Computed values

NbTi5C6 in P-3m1 (+3% uniaxial strain along [0001], other dimensions held) was studied in r2SCAN, where its lowest zone-center optical phonon frequency (negative if imaginary) equals 99.28 cm⁻¹.